Calculated properties

Q: What does r²SCAN give for PtNi$_2$IrSc$_2$ (C2/c)?
A: The shortest bond length from Ni to its first coordination sphere is 2.390 Å and the longest Ni bond length in the first coordination shell is 3.048 Å.